{"formula": "CoSn", "sg": "Pnma", "xc": "DFT-r2SCAN", "mean Bader charge (Co) [e]": -0.21, "mean Bader charge (Sn) [e]": 0.21}
{"formula": "Y5SnTe5", "sg": "C2/m", "xc": "r²SCAN+rVV10", "mean Bader charge (Y) [e]": 1.75, "mean Bader charge (Sn) [e]": -1.99, "mean Bader charge (Te) [e]": -1.35}
{"formula": "Ag₂CuTaS₄ (silver copper tantalum sulfide)", "sg": "Pmn2₁, orthorhombic", "xc": "DFT-r2SCAN", "mean Bader charge (Ag) [e]": 0.47, "mean Bader charge (Cu) [e]": 0.59, "mean Bader charge (Ta) [e]": 2.04, "mean Bader charge (S) [e]": -0.89}
{"formula": "Nb₃AsTe₃", "sg": "P6₃/m, hexagonal", "xc": "DFT-r2SCAN", "mean Bader charge (Nb) [e]": 1.08, "mean Bader charge (As) [e]": -1.22, "mean Bader charge (Te) [e]": -0.68}
{"formula": "C₃₀H₂₈N₂O₁₄Zn₃", "sg": "P1̄, triclinic", "xc": "r²SCAN+rVV10", "mean Bader charge (N) [e]": -1.33, "mean Bader charge (H) [e]": 0.16, "mean Bader charge (Zn) [e]": 1.42, "mean Bader charge (C) [e]": 0.39, "mean Bader charge (O) [e]": -1.26}
{"formula": "ScLiTeSe", "sg": "P3m1, trigonal", "xc": "r²SCAN+rVV10", "mean Bader charge (Li) [e]": 0.88, "mean Bader charge (Sc) [e]": 1.78, "mean Bader charge (Te) [e]": -1.35, "mean Bader charge (Se) [e]": -1.31}
{"formula": "BaCaCu2", "sg": "Amm2", "xc": "DFT-r2SCAN", "mean Bader charge (Ba) [e]": 1.04, "mean Bader charge (Ca) [e]": 1.24, "mean Bader charge (Cu) [e]": -1.14}
{"formula": "Ca₂NiPtZn intermetallic", "sg": "Imm2, orthorhombic", "xc": "DFT-r2SCAN", "mean Bader charge (Ca) [e]": 1.33, "mean Bader charge (Ni) [e]": -0.76, "mean Bader charge (Pt) [e]": -1.66, "mean Bader charge (Zn) [e]": -0.23}
{"formula": "Y₂NiZnSi₂ (yttrium nickel zinc silicide)", "sg": "Pmm2, orthorhombic", "xc": "DFT-r2SCAN", "mean Bader charge (Y) [e]": 1.74, "mean Bader charge (Ni) [e]": -1.03, "mean Bader charge (Zn) [e]": -0.65, "mean Bader charge (Si) [e]": -0.90}
{"formula": "LuMn2Si2", "sg": "I4/mmm", "xc": "DFT-r2SCAN", "mean Bader charge (Lu) [e]": 1.65, "mean Bader charge (Mn) [e]": 0.12, "mean Bader charge (Si) [e]": -0.95}
{"formula": "NiRhO4", "sg": "Cmmm", "xc": "r²SCAN+U", "mean Bader charge (Ni) [e]": 1.51, "mean Bader charge (Rh) [e]": 1.86, "mean Bader charge (O) [e]": -0.84}
{"formula": "CoNi₂Pt intermetallic", "sg": "I4̄m2, tetragonal", "xc": "DFT-r2SCAN", "mean Bader charge (Co) [e]": 0.44, "mean Bader charge (Ni) [e]": 0.17, "mean Bader charge (Pt) [e]": -0.78}
{"formula": "MnSe₂ (manganese diselenide)", "sg": "R3̄m, rhombohedral", "xc": "r²SCAN+rVV10", "mean Bader charge (Mn) [e]": 1.15, "mean Bader charge (Se) [e]": -0.58}
{"formula": "SbTeCl", "sg": "P3m1, trigonal", "xc": "r²SCAN+rVV10", "mean Bader charge (Sb) [e]": 0.93, "mean Bader charge (Te) [e]": -0.28, "mean Bader charge (Cl) [e]": -0.65}
{"formula": "KAg₅S₃ (potassium silver sulfide)", "sg": "P6̄2c, hexagonal", "xc": "DFT-r2SCAN", "mean Bader charge (K) [e]": 0.83, "mean Bader charge (Ag) [e]": 0.31, "mean Bader charge (S) [e]": -0.79}
{"formula": "TaSeS", "sg": "R3m", "xc": "r²SCAN+rVV10", "mean Bader charge (Ta) [e]": 1.75, "mean Bader charge (Se) [e]": -0.78, "mean Bader charge (S) [e]": -0.97}